r2SCAN on a learned potential's paths run on Ru, Ru vacancy migration, path: the easiest that leads in all three directions finished: migration barrier in all three directions = 2.40 eV
r2SCAN on a learned potential's paths run on ordered In0.25Al0.75N [Cm], interstitial Al (Al(i)) diffusion, ion charge: 3, path: the easiest that leads in all three directions finished: migration barrier in all three directions = 1.65 eV
r2SCAN on a learned potential's paths run on β-Ta [P4_2/mnm], Ta vacancy migration, path: the easiest that leads in all three directions finished: migration barrier in all three directions = 1.32 eV
r2SCAN on a learned potential's paths run on BaSr3Ti4O12 [I4mm], O migration by the vacancy mechanism, charge: -2, path: the easiest that leads in all three directions finished: migration barrier in all three directions = 0.58 eV